Computed values

| Crystal | Space group | Method | Result |
|---|---|---|---|
| Sc₃MoO₆ (scandium molybdenum oxide) | R3̄, #148 | r²SCAN+U | volume of the unit cell (hexagonal axes, Z = 6) 723.6 Å³; volume per atom 12.06 Å³ |
| Mg₂AuInSe₄ (magnesium gold indium selenide) | Cm, #8 | DFT-PBEsol | volume of the unit cell (Z = 2) 422.9 Å³; volume per atom 26.43 Å³ |
| ScHf₃CN₃ | Pm3̄m, #221 | DFT-r2SCAN | volume of the unit cell (Z = 1) 93.92 Å³ |
| CaMg2As2 | P-3m1 | DFT-PBEsol | volume of the unit cell 114.7 Å³; number of atoms in the cell 5 |
| indium metal | Fm3̄m, #225 | DFT-PBEsol | volume of the unit cell 102.0 Å³; number of atoms in the cell 4; volume per atom 25.51 Å³ |
| Ti₄InAlN₂ (titanium indium aluminum nitride) | P6̄m2, #187 | DFT-r2SCAN | volume of the unit cell 109.5 Å³; number of formula units Z 1 |
| VRe2 | I4/mmm | DFT-r2SCAN | volume of the unit cell (Z = 2) 84.68 Å³ |
| KBaRhH6 | F-43m | DFT-r2SCAN | volume of the unit cell 513.4 Å³; number of formula units Z 4 |
| BaSeAsPO₈ | Cm, #8 | SG4 | volume of the unit cell (24 atoms) 347.1 Å³; volume per atom 14.46 Å³ |
| Fe5CoPd2Pt2 | Pmm2 | DFT-r2SCAN | volume of the unit cell 134.1 Å³; number of atoms in the cell 10 |
| Sr-Pd-Ga compound SrPd₂Ga₃ | P6/mmm, #191 | DFT (LDA) | volume of the unit cell 106.2 Å³; number of atoms in the cell 6 |
| MgBeCd₄Se₆ (magnesium beryllium cadmium selenide) | P3m1, #156 | SevenNet-0 (machine-learned potential) | volume of the unit cell (Z = 1) 327.6 Å³ |
| caesium tetrachloropalladate(II) | Immm, #71 | HSEsol | volume of the unit cell (14 atoms) 620.3 Å³ |
| Mg-Ti-Ga compound Mg₂TiGa | P4/mmm, #123 | MACE-MPA-0 (machine-learned potential) | volume of the unit cell (Z = 1) 72.18 Å³ |
| HfZr₂N (hafnium zirconium nitride) | R3̄m, #166 | DFT-r2SCAN | volume of the unit cell (hexagonal axes, Z = 3) 214.4 Å³ |
| NdRhGe₂ (neodymium rhodium germanide) | Cmcm, #63 | DFT-r2SCAN | volume of the unit cell 320.0 Å³; number of atoms in the cell 16; volume per atom 20.00 Å³ |
| GaAl₂BN₄ | I4̄, #82 | PET-OMat-S (machine-learned potential) | volume of the unit cell (Z = 2) 153.3 Å³ |
| Al₂B₂P₃Sb | R3m, #160 | DFT-PBEsol | volume of the unit cell (hexagonal axes) 421.5 Å³; number of atoms in the cell 24 |
| wurtzite SiGe | - | DFT-r2SCAN | volume of the unit cell 85.12 Å³; number of formula units Z 2 |
| CaMgC3P | R-3m | r²SCAN+rVV10 | volume of the unit cell (hexagonal axes) 535.3 Å³; number of formula units Z 6; volume per atom 14.87 Å³ |
| Al5As3S3 | P21 | r²SCAN+rVV10 | volume of the unit cell 497.2 Å³; number of atoms in the cell 22 |
| SnPtS2Te2 | Cm | DFT-PBEsol | volume of the unit cell 621.9 Å³; number of atoms in the cell 24 |
| Fe2CoNi | P4/mmm | EAM (force field) | volume of the unit cell 136.4 Å³; number of atoms in the cell 12 |
| Mg₈Hg₃TcTe₁₂ (magnesium mercury technetium telluride) | P1, #1 | r²SCANh | volume of the unit cell (Z = 1) 817.0 Å³; volume per atom 34.04 Å³ |
| La-Ru-Al compound LaRuAl₃ | P6₃/mmc, #194 | DFT-r2SCAN | volume of the unit cell 407.8 Å³; number of atoms in the cell 20 |
| Sr₄In₂Zn₆Sn₃Ge₅ | Fmm2, #42 | DFT-HSE06 | volume of the unit cell 1877 Å³; number of formula units Z 4 |
| Ca₄AsCl₅ | Immm, #71 | r²SCAN+rVV10 | volume of the unit cell 520.8 Å³; number of atoms in the cell 20; volume per atom 26.04 Å³ |
| ordered Zr₀.₂₅Ti₀.₇₅N | Pm3̄m, #221 | DFT-r2SCAN | volume of the unit cell (8 atoms) 81.92 Å³ |
| cementite-type trinickel carbide | - | PET-MAD-S 1.6 (machine-learned potential) | volume of the unit cell 144.8 Å³; number of formula units Z 4 |
| ordered ZnS₀.₇₅Se₀.₂₅ | P3m1, #156 | PET-OMat-S (machine-learned potential) | volume of the unit cell 168.3 Å³; number of atoms in the cell 8 |
| La₂GeI₂ | P4̄m2, #115 | r²SCAN+rVV10 | volume of the unit cell 174.3 Å³; number of formula units Z 1 |
| In₄AlGa₃N₇As | Pm, #6 | DFT-PBE | volume of the unit cell 238.1 Å³; number of atoms in the cell 16 |